formula	symmetry	case	functional	Sommerfeld parameter γ [mJ/(mol K²)]
cobalt zirconium silicide Co₂ZrSi₂	#139	-2% uniaxial strain along [100]	PBEsol+DMFT	6.555